{"formula": "Fe₄O₅", "sg": "Cmcm", "xc": "PBE0", "cell volume (36 atoms) [Å³]": 355.7, "volume per atom [Å³]": 9.880}
{"formula": "Ca4GeN4", "sg": "P21/c", "xc": "PBEsol", "cell volume [Å³]": 544.3, "number of formula units Z": 4, "volume per atom [Å³]": 15.12}
{"formula": "Nb₂Ti", "sg": "I4/mmm", "xc": "PBEsol", "cell volume (Z = 2) [Å³]": 102.7, "volume per atom [Å³]": 17.12}
{"formula": "TaFe₂Si", "sg": "Fm3̄m", "xc": "r²SCAN", "cell volume [Å³]": 198.6, "number of formula units Z": 4}
{"formula": "MoTaN₂", "sg": "P6₃/mmc", "xc": "PBEsol", "cell volume (Z = 2) [Å³]": 81.83}
{"formula": "Co₃TaTi₂", "sg": "Imma", "xc": "r²SCAN", "cell volume [Å³]": 329.3, "number of formula units Z": 4, "volume per atom [Å³]": 13.72}
{"formula": "Rh₂Nb₅Ta", "sg": "P4̄m2", "xc": "r²SCAN", "cell volume (8 atoms) [Å³]": 136.3}
{"formula": "TiCoSi4", "sg": "R-3m", "xc": "SevenNet-l3i5 (machine-learned potential)", "cell volume (hexagonal axes) [Å³]": 264.4, "number of atoms in the cell": 18}
{"formula": "La2GaGe", "sg": "Fm-3m", "xc": "mBEEF", "cell volume [Å³]": 416.4, "number of formula units Z": 4}
{"formula": "ZrHf₃O₈", "sg": "C222", "xc": "PBEsol", "cell volume (24 atoms) [Å³]": 333.0, "volume per atom [Å³]": 13.87}
{"formula": "Al₃CoRhIr", "sg": "P4mm", "xc": "PBEsol", "cell volume [Å³]": 75.67, "number of formula units Z": 1}
{"formula": "LaZrN2", "sg": "R-3m", "xc": "SevenNet-l3i5 (machine-learned potential)", "cell volume (hexagonal axes) [Å³]": 179.2, "number of formula units Z": 3}
{"formula": "HfTiSi", "sg": "P4/nmm", "xc": "LDA", "cell volume [Å³]": 97.71, "number of atoms in the cell": 6}
{"formula": "WHfN₂", "sg": "P6̄", "xc": "PBEsol", "cell volume [Å³]": 136.1, "number of atoms in the cell": 12}
{"formula": "Mn₃V₃Si₂", "sg": "R32", "xc": "r²SCAN", "cell volume (hexagonal axes, Z = 3) [Å³]": 288.2}
{"formula": "Ti₂GeWN₆", "sg": "P2₁/c", "xc": "r²SCAN", "cell volume (Z = 8) [Å³]": 847.2}
{"formula": "PdSbPo", "sg": "Pca21", "xc": "r²SCAN+rVV10", "cell volume [Å³]": 298.9, "number of atoms in the cell": 12}
{"formula": "theta-TaN", "sg": "P-6m2", "xc": "r²SCAN+rVV10", "cell volume [Å³]": 21.40, "number of formula units Z": 1, "volume per atom [Å³]": 10.70}
{"formula": "Al₃ScN₄", "sg": "Amm2", "xc": "r²SCAN", "cell volume [Å³]": 182.8, "number of formula units Z": 2}
{"formula": "In₄P₂AsSb", "sg": "R3m", "xc": "PBE", "cell volume (hexagonal axes) [Å³]": 710.5, "number of formula units Z": 3, "volume per atom [Å³]": 29.60}
{"formula": "HfTl₄Te₄", "sg": "R3̄", "xc": "r²SCAN+rVV10", "cell volume (hexagonal axes, 81 atoms) [Å³]": 2640, "volume per atom [Å³]": 32.59}
{"formula": "Al₂S₂Te", "sg": "I4₁md", "xc": "MS1", "cell volume (Z = 4) [Å³]": 525.6}
{"formula": "W₃₁N₄₈", "sg": "P3̄1m", "xc": "BEEF-vdW", "cell volume (Z = 1) [Å³]": 882.4}
{"formula": "In₄BrF₃", "sg": "P1", "xc": "r²SCAN+rVV10", "cell volume [Å³]": 558.5, "number of formula units Z": 3}
{"formula": "Ni", "sg": "Fm-3m", "xc": "vdW-DF2", "cell volume (4 atoms) [Å³]": 47.20, "volume per atom [Å³]": 11.80}
{"formula": "K2NbBr2I4", "sg": "I4/mmm", "xc": "SevenNet-0 (machine-learned potential)", "remark": "doubtful: it relaxed to a cell whose proportions differ from the given one's by over 8%", "cell volume [Å³]": 726.8, "number of formula units Z": 2, "volume per atom [Å³]": 40.38}
{"formula": "anti-CdI2-type Ti₂O", "sg": "P3̄m1", "xc": "RPBE", "cell volume (3 atoms) [Å³]": 37.95}
{"formula": "In₂Ni₃Sb", "sg": "P6/mmm", "xc": "r²SCAN", "cell volume (24 atoms) [Å³]": 411.1, "volume per atom [Å³]": 17.13}
{"formula": "La2O3", "sg": "R-3c", "xc": "MACE-MPA-0 (machine-learned potential)", "cell volume (hexagonal axes) [Å³]": 535.2, "number of atoms in the cell": 30}
{"formula": "Y4ZnPdAu2Al8", "sg": "Cm", "xc": "PBEsol", "cell volume (32 atoms) [Å³]": 600.0}
{"formula": "ZrHf₅O₃", "sg": "P31m", "xc": "vdW-DF2", "cell volume (9 atoms) [Å³]": 148.1}
{"formula": "V₂NbC", "sg": "Cmcm", "xc": "PBEsol", "cell volume (16 atoms) [Å³]": 186.1}